GGA-PBEsol predicts that monoclinic BiYNa2O4 (P2/m, No. 10) (at 5 GPa) has a volume of 13.5 Å^3/atom.